Simulation summary

We ran DFT-r2SCAN on Zn₂ZrF₈ (#12) and found that its rigidity modulus is 25.6 GPa, its Young's modulus is 68.7 GPa, its Poisson ratio (ν) is 0.34, its volumetric mass density is 4.45 g/cm3, its bulk modulus −V(∂P/∂V) is 66.0 GPa and its elastic anisotropy index Aᵁ is 2.5.
When Zn2GeSiN4 (P21) is calculated with DFT-r2SCAN, the static dielectric constant κ is 9.7.
When Sn₂Te₃ (#166) is calculated with r2SCAN+rVV10, the rigidity modulus is 8.1 GPa, the Young's modulus is 22.6 GPa, the Poisson ratio (ν) is 0.39, the volumetric mass density is 6.50 g/cm3, the bulk modulus −V(∂P/∂V) is 32.2 GPa and the elastic anisotropy index Aᵁ is 3.3.
When vacancy-ordered double perovskite Cs₂PtBr₆ is calculated with r2SCAN+rVV10, the Cs RMS displacement per axis at 298 K is 0.154 Å, the Pt RMS displacement per axis at 298 K is 0.118 Å and the Br RMS displacement per axis at 298 K is 0.149 Å.
We ran DFT-r2SCAN on LaPd2In3 (P6/mmm) and found that its size of the Pd NMR quadrupolar coupling C_Q is 17.4 MHz, its Pd NQR frequency ν_NQR (highest line) is 5.22 MHz, its electric field gradient (EFG) V_zz at indium nuclei is -9.69 ×10²¹ V/m², its In-site field-gradient asymmetry parameter is 0.07, its size of the In NMR quadrupolar coupling C_Q is 181 MHz and its In NQR frequency ν_NQR (highest line) is 30.1 MHz.
When Ti₂Os₄AlSb (#123) is calculated with DFT-HSE06, the calculated smallest valence-to-conduction band separation at the same k-point is 0.71 eV and the bandgap calculated with spin–orbit coupling (SOC) is 0.66 eV.
We ran r2SCAN+rVV10 and r2SCAN on Ag3VTe4 (P-43m) and found that its hole–LO-phonon Fröhlich coupling α_h is 0.353, its polaronic binding energy of a hole is 3.9 meV, its polaronic hole mass is 0.56 m_e and its effective LO phonon energy ħω_LO is 11 meV.
We ran DFT-r2SCAN on Ti₃AuIn₂ (#123) and found that its magnetization is 0.087 T and its Fermi-level spin polarization is 19 %.